Computed values

Ba3Sr3Sb2N2 [P63/mmc], Pr on Sr's site, in the growth that favours it most; r2SCAN+rVV10 with HSE06 band edges; E_form (E_F at midgap) 0.44 eV
gallium mononitride (GaN) [P42/mnm, tetragonal]; r2SCAN; ∂E_g/∂p 33.9 meV/GPa; theoretical dE_g/d ln V -6.20 eV; theoretical direct band gap deformation potential ∂E_g,dir/∂ln V -6.15 eV; inverse volume compressibility 183 GPa [measured: GaN (wurtzite, P63mc): pressure slope of the gap = 40 meV/GPa (direct gap), bulk modulus = 210 GPa (Brillouin scattering)]
(111)-oriented Sc6Al2O surface [Fm-3m, cubic]; r2SCAN+rVV10; surface energy σ 1.5 J/m2
Y2ScSi2 [P4/mbm]; r2SCAN; principal EFG component V_zz at the Y site 2.97 ×10²¹ V/m²; (V_xx − V_yy)/V_zz at the Y site 0.23; principal EFG component V_zz at the Sc site 2.58 ×10²¹ V/m²; (V_xx − V_yy)/V_zz at the Sc site 0.00; magnitude of C_Q(Sc) 13.7 MHz; highest Sc NQR frequency 2.94 MHz
Na2Au [I4/mcm, tetragonal]; r2SCAN+SOC (remark: The undoped crystal's own electrons and holes change the coefficient by 10 μV/K or more up to 10²¹ per cm³ at 300 K, up to 10²¹ at 600 K and up to 10²¹ at 900 K, and the second set's often at heavier doping and lower temperature too. Those values, of which some even have their sign reversed, hang on the overlap, and on giving electrons and holes the same relaxation time. r2SCAN can close a real gap); intrinsic carrier concentration n_i at T = 300 K 2.9e+21 per cm³; intrinsic carrier concentration n_i at T = 600 K 2.9e+21 per cm³; intrinsic carrier concentration n_i at T = 900 K 2.9e+21 per cm³
TiSn3NbS10 [P3m1, trigonal], neutral point defect Ti(Sn) (site 2 of 3), 45 atoms per supercell; HSE06+D3(BJ); density of electronic states g(E) within roughly 0.4 eV on either side of the Fermi level 0.177 states/eV per atom
Mg2Pt3In [Cmmm, orthorhombic]; r2SCAN; average Bader volume of Mg 5.2 Å3; average Bader volume of Pt 23.8 Å3; average Bader volume of In 15.2 Å3
Er3Cu4Sn4 [C2/m, monoclinic]; r2SCAN; bulk modulus B 93 GPa
Pb3MnCl8 [C222, orthorhombic]; r2SCAN+U+rVV10; energy above hull (E_hull) 94 meV/atom; ρ 4.18 g/cm3; DFT+SOC formation energy -1.278 eV per atom
thallic phosphate (TlPO4) [Cmcm, orthorhombic]; r2SCAN shifted to the HSE06 gap; theoretical onset energy in excess of the band gap E_g 1.72 eV; energy at which direct absorption first reaches 10 per micrometre 4.76 eV; linear absorption coefficient (direct transitions, 589 nm) 0.00 per μm; theoretical maximum power conversion efficiency of a 0.5 μm thick solar cell from direct absorption 0.3 %
PdTeBr2 [P-1, triclinic], temperature: 300; Boltzmann equation in the hybrid HSE06+D3; average lattice thermal conductivity at 300 K from the Boltzmann transport equation (HSE06) 1.72 W m⁻¹ K⁻¹; smallest eigenvalue of κ_lat (HSE06, phonon BTE, T = 300 K) 0.95 W m⁻¹ K⁻¹; anisotropy factor κ_lat(max)/κ_lat(min) at T = 300 K from the BTE with the HSE06 hybrid functional 3.23; average phonon linewidth-to-frequency ratio at 300 K from the Boltzmann transport equation with HSE06 1.80 %; ratio of coherences' conductivity κ_C to total lattice thermal conductivity at 300 K (Boltzmann equation, HSE06) 5.00 %
V3O2F5 [Immm, orthorhombic]; r2SCAN+U; antiferromagnetic-to-paramagnetic transition temperature 59 K; mean-field transition temperature T_MF 106 K; paramagnetic Curie–Weiss temperature 100 K; magnon band width 44 meV; fastest spin-wave speed 1.3 km/s; velocity of the slowest spin waves 0.61 km/s
K2PtI2Br4 [I4/mmm, tetragonal]; r2SCAN+rVV10; volume per atom 33 A^3/atom
GeNbTe4 [Cmc21, orthorhombic]; r2SCAN+rVV10; occupied Te 5s band centre relative to E_F -11.57 eV; occupation n_5p per Te atom 4.1; occupied Te 5p band centre relative to E_F -3.27 eV
ordered NiGe0.25Si0.75 [P21/m, monoclinic]; r2SCAN; mass of Al taken up in step 1 relative to initial sample mass 6.9 %
amorphous Si0.6La0.4O1.31N0.33 in contact with Si; r2SCAN with hybrid band edges (remark: a learned potential made the glass; this method failed its lab check); conduction band offset (CBO, barrier for electrons) 2.025 eV; valence band offset (VBO, barrier for holes) 2.772 eV